First-principles data

At the PBEsol+DMFT at 600 K with a fixed double counting, paramagnetic level, Fe7P (space group Im-3m) (double counting: fixed, kelvin: 600) shows a paramagnet's gap by DMFT of 0.0 eV, a paramagnet's largest lasting local moment along one axis by DMFT of 2.3 μB and a largest instantaneous local moment along one axis by DMFT of 2.58 μB.
According to PET-OMat-S+D3(BJ) (machine-learned potential), a sheet of BiSbSe2I2 (space group P21/m) (1 layer) has a cleavage energy of 0.4 J/m2.
At the PBE+D3(BJ) level, an isolated sheet of monoclinic Zr$_3$TaSe$_8$ (space group P2/m, no. 10) (number of layers: 2) shows a cleavage energy of 0.5 J/m2.
At the r²SCAN level, La4Ge3 (space group I-43d) shows a density of 6.20 g/cm³, an energy above competing phases of -51 meV/atom, a cohesive energy of 4.88 eV/atom and a states at Fermi level of 0.03 per eV per atom.